crystal  symmetry  experiment  functional  result
lammerite (copper arsenate)  P2<sub>1</sub>/c, No. 14  refractive index = 1.9 (lammerite, at 589 nm)  r2SCAN shifted to the HSE06 gap  refractive index n (λ → ∞) 1.96; ε<sub>inf</sub> 3.85; index of refraction at 589 nm 2.02; long-wavelength refractive-index anisotropy 0.174; birefringence at 589 nm 0.203; Abbe value 22
CaLaNpO<sub>6</sub>  P-31c, No. 163  -  r2SCAN shifted to the HSE06 gap  refractive index n (λ → ∞) 2.06; ε<sub>inf</sub> 4.24; index of refraction at 589 nm 2.13; long-wavelength refractive-index anisotropy 0.081; birefringence at 589 nm 0.085; Abbe value 19
brownmillerite-type Ca<sub>2</sub>FeGaO<sub>5</sub>  -  -  r2SCAN+U shifted to the HSE06 gap  refractive index n (λ → ∞) 1.95; ε<sub>inf</sub> 3.81; index of refraction at 589 nm 2.01; long-wavelength refractive-index anisotropy 0.061; birefringence at 589 nm 0.075; Abbe value 22
CaZnAsI  R-3m, No. 166  -  r2SCAN+rVV10 shifted to the HSE06 gap  refractive index n (λ → ∞) 2.62; ε<sub>inf</sub> 6.84; index of refraction at 589 nm 2.95; long-wavelength refractive-index anisotropy 0.123; birefringence at 589 nm 0.324; photon energy at which the direct absorption coefficient reaches 1 μm⁻¹ 2.22 eV
In<sub>4</sub>SnSe<sub>8</sub>  R3m, No. 160  -  r2SCAN+rVV10 shifted to the HSE06 gap  refractive index n (λ → ∞) 2.94; ε<sub>inf</sub> 8.62; index of refraction at 589 nm 3.12; long-wavelength refractive-index anisotropy 0.027; birefringence at 589 nm 0.060; photon energy at which the direct absorption coefficient reaches 1 μm⁻¹ 0.84 eV
Li<sub>3</sub>DySe<sub>3</sub>  R-3, No. 148  -  r2SCAN shifted to the HSE06 gap  refractive index n (λ → ∞) 2.24; ε<sub>inf</sub> 5.01; index of refraction at 589 nm 2.36; long-wavelength refractive-index anisotropy 0.018; birefringence at 589 nm 0.025; Abbe value 14
CsPu(AsO<sub>4</sub>)<sub>2</sub>  P-3, No. 147  -  r2SCAN shifted to the HSE06 gap  refractive index n (λ → ∞) 1.82; ε<sub>inf</sub> 3.31; index of refraction at 589 nm 1.89; long-wavelength refractive-index anisotropy 0.075; birefringence at 589 nm 0.089; photon energy at which the direct absorption coefficient reaches 1 μm⁻¹ 2.66 eV
C<sub>6</sub>H<sub>13</sub>NO<sub>4</sub>  P2/c, No. 13  -  r2SCAN+rVV10 shifted to the HSE06 gap  refractive index n (λ → ∞) 1.52; ε<sub>inf</sub> 2.32; index of refraction at 589 nm 1.54; long-wavelength refractive-index anisotropy 0.088; birefringence at 589 nm 0.094; Abbe value 64
Ba<sub>2</sub>ZnHfTe<sub>5</sub>  Cmc2<sub>1</sub>, No. 36  -  r2SCAN+rVV10 shifted to the HSE06 gap  refractive index n (λ → ∞) 2.94; ε<sub>inf</sub> 8.64; index of refraction at 589 nm 3.47; long-wavelength refractive-index anisotropy 0.250; birefringence at 589 nm 0.333; photon energy at which the direct absorption coefficient reaches 1 μm⁻¹ 1.10 eV
LiCeEuSe<sub>3</sub>  Cmcm, No. 63  -  r2SCAN+rVV10 shifted to the HSE06 gap  refractive index n (λ → ∞) 2.57; ε<sub>inf</sub> 6.59; index of refraction at 589 nm 2.23; long-wavelength refractive-index anisotropy 0.151; birefringence at 589 nm 0.069; photon energy at which the direct absorption coefficient reaches 1 μm⁻¹ 1.46 eV
CsCdMoF6  Imma  -  r2SCAN+U shifted to the HSE06 gap  refractive index n (λ → ∞) 1.53; ε<sub>inf</sub> 2.35; index of refraction at 589 nm 1.55; long-wavelength refractive-index anisotropy 0.010; birefringence at 589 nm 0.011; Abbe value 55
NASICON-type NaHf<sub>2</sub>(AsO<sub>4</sub>)<sub>3</sub>  -  -  r2SCAN shifted to the HSE06 gap  refractive index n (λ → ∞) 1.68; ε<sub>inf</sub> 2.82; index of refraction at 589 nm 1.70; long-wavelength refractive-index anisotropy 0.007; birefringence at 589 nm 0.007; Abbe value 51
CsCa<sub>2</sub>Cl<sub>5</sub>  Immm, No. 71  -  r2SCAN+rVV10 shifted to the HSE06 gap  refractive index n (λ → ∞) 1.70; ε<sub>inf</sub> 2.91; index of refraction at 589 nm 1.73; long-wavelength refractive-index anisotropy 0.012; birefringence at 589 nm 0.013; Abbe value 49
UTaO<sub>5</sub>  P222<sub>1</sub>, No. 17  -  r2SCAN+U shifted to the HSE06 gap  refractive index n (λ → ∞) 2.12; ε<sub>inf</sub> 4.51; index of refraction at 589 nm 2.18; long-wavelength refractive-index anisotropy 0.146; birefringence at 589 nm 0.153; Abbe value 25
K<sub>2</sub>C<sub>6</sub>O<sub>4</sub>Br<sub>2</sub>·2H<sub>2</sub>O  P2<sub>1</sub>/c, No. 14  -  r2SCAN+rVV10 shifted to the HSE06 gap  refractive index n (λ → ∞) 1.88; ε<sub>inf</sub> 3.53; index of refraction at 589 nm 2.04; long-wavelength refractive-index anisotropy 0.478; birefringence at 589 nm 0.599; photon energy at which the direct absorption coefficient reaches 1 μm⁻¹ 2.30 eV
Pb5(PO4)3I  P63/m  -  r2SCAN shifted to the HSE06 gap + SOC  refractive index n (λ → ∞) 2.15; ε<sub>inf</sub> 4.61; index of refraction at 589 nm 2.24; long-wavelength refractive-index anisotropy 0.022; birefringence at 589 nm 0.032; photon energy at which the direct absorption coefficient reaches 1 μm⁻¹ 3.59 eV
RbNa2PSe4  P-421c  -  r2SCAN+rVV10 shifted to the HSE06 gap  refractive index n (λ → ∞) 2.15; ε<sub>inf</sub> 4.61; index of refraction at 589 nm 2.25; long-wavelength refractive-index anisotropy 0.041; birefringence at 589 nm 0.047; photon energy at which the direct absorption coefficient reaches 1 μm⁻¹ 3.20 eV
ZnPuF<sub>6</sub>  Fm-3m, No. 225  -  r2SCAN shifted to the HSE06 gap  refractive index n (λ → ∞) 1.46; ε<sub>inf</sub> 2.13; index of refraction at 589 nm 1.47; Abbe value 55; photon energy at which the direct absorption coefficient reaches 1 μm⁻¹ 4.64 eV; calculated absorption onset energy minus bandgap 0.69 eV
Rb<sub>4</sub>LaNd<sub>3</sub>Se<sub>8</sub>  R-3m, No. 166  -  r2SCAN+rVV10 shifted to the HSE06 gap  refractive index n (λ → ∞) 2.27; ε<sub>inf</sub> 5.14; index of refraction at 589 nm 2.43; long-wavelength refractive-index anisotropy 0.123; birefringence at 589 nm 0.171; photon energy at which the direct absorption coefficient reaches 1 μm⁻¹ 3.17 eV
K<sub>2</sub>ZrTe<sub>3</sub>  P2<sub>1</sub>/c, No. 14  -  r2SCAN+rVV10 shifted to the HSE06 gap  refractive index n (λ → ∞) 3.22; ε<sub>inf</sub> 10.4; index of refraction at 589 nm 3.34; long-wavelength refractive-index anisotropy 1.432; birefringence at 589 nm 0.186; photon energy at which the direct absorption coefficient reaches 1 μm⁻¹ 0.73 eV
Ag<sub>3</sub>SbBr<sub>2</sub>F<sub>6</sub>  C2/m, No. 12  -  r2SCAN shifted to the HSE06 gap  refractive index n (λ → ∞) 1.77; ε<sub>inf</sub> 3.14; index of refraction at 589 nm 1.81; long-wavelength refractive-index anisotropy 0.097; birefringence at 589 nm 0.106; Abbe value 25
ZnSbO<sub>2</sub>Cl  P2<sub>1</sub>/m, No. 11  -  r2SCAN+rVV10 shifted to the HSE06 gap  refractive index n (λ → ∞) 2.10; ε<sub>inf</sub> 4.41; index of refraction at 589 nm 2.16; long-wavelength refractive-index anisotropy 0.116; birefringence at 589 nm 0.129; Abbe value 25
C<sub>12</sub>H<sub>10</sub>N<sub>2</sub>S<sub>2</sub>  P2<sub>1</sub>, No. 4  -  r2SCAN+rVV10 shifted to the HSE06 gap  refractive index n (λ → ∞) 1.87; ε<sub>inf</sub> 3.48; index of refraction at 589 nm 1.94; long-wavelength refractive-index anisotropy 0.126; birefringence at 589 nm 0.166; Abbe value 15
Na<sub>2</sub>TlMnCl<sub>8</sub>  P-1, No. 2  -  r2SCAN+U+rVV10 shifted to the HSE06 gap  refractive index n (λ → ∞) 1.88; ε<sub>inf</sub> 3.55; index of refraction at 589 nm 2.00; long-wavelength refractive-index anisotropy 0.211; birefringence at 589 nm 0.288; photon energy at which the direct absorption coefficient reaches 1 μm⁻¹ 2.35 eV
Na3Li3CrBr8  C2/m  -  r2SCAN+U+rVV10 shifted to the HSE06 gap  refractive index n (λ → ∞) 1.75; ε<sub>inf</sub> 3.05; index of refraction at 589 nm 1.78; long-wavelength refractive-index anisotropy 0.024; birefringence at 589 nm 0.023; Abbe value 22
Rb<sub>3</sub>LaSm<sub>2</sub>S<sub>6</sub>  C2/m, No. 12  -  r2SCAN+rVV10 shifted to the HSE06 gap  refractive index n (λ → ∞) 2.15; ε<sub>inf</sub> 4.61; index of refraction at 589 nm 2.25; long-wavelength refractive-index anisotropy 0.101; birefringence at 589 nm 0.127; Abbe value 14
C32H26O2  P-1  -  r2SCAN+rVV10 shifted to the HSE06 gap  refractive index n (λ → ∞) 2.01; ε<sub>inf</sub> 4.04; index of refraction at 589 nm 2.56; long-wavelength refractive-index anisotropy 0.693; birefringence at 589 nm 1.804; photon energy at which the direct absorption coefficient reaches 1 μm⁻¹ 2.21 eV
Ag<sub>4</sub>CuCl<sub>5</sub>  R3m, No. 160  -  r2SCAN+rVV10 shifted to the HSE06 gap  refractive index n (λ → ∞) 1.98; ε<sub>inf</sub> 3.90; index of refraction at 589 nm 2.13; long-wavelength refractive-index anisotropy 0.155; birefringence at 589 nm 0.434; photon energy at which the direct absorption coefficient reaches 1 μm⁻¹ 1.87 eV
LiPtH<sub>2</sub>F<sub>8</sub>  P-1, No. 2  -  r2SCAN+rVV10 shifted to the HSE06 gap  refractive index n (λ → ∞) 1.79; ε<sub>inf</sub> 3.20; long-wavelength refractive-index anisotropy 0.315; birefringence at 589 nm 1.601; photon energy at which the direct absorption coefficient reaches 1 μm⁻¹ 1.88 eV
FeGa2O4  I41/amd  -  r2SCAN+U shifted to the HSE06 gap  refractive index n (λ → ∞) 1.93; ε<sub>inf</sub> 3.74; index of refraction at 589 nm 1.97; long-wavelength refractive-index anisotropy 0.015; birefringence at 589 nm 0.017; photon energy at which the direct absorption coefficient reaches 1 μm⁻¹ 3.57 eV
MnAs<sub>2</sub>Se<sub>4</sub>  C2/m, No. 12  -  r2SCAN+rVV10 shifted to the HSE06 gap  refractive index n (λ → ∞) 3.59; ε<sub>inf</sub> 12.9; index of refraction at 589 nm 4.75; long-wavelength refractive-index anisotropy 0.603; birefringence at 589 nm 0.981; photon energy at which the direct absorption coefficient reaches 1 μm⁻¹ 1.51 eV
KBa<sub>2</sub>Ni<sub>2</sub>F<sub>9</sub>  R3m, No. 160  -  r2SCAN+U shifted to the HSE06 gap  refractive index n (λ → ∞) 1.56; ε<sub>inf</sub> 2.43; index of refraction at 589 nm 1.57; long-wavelength refractive-index anisotropy 0.002; birefringence at 589 nm 0.002; Abbe value 79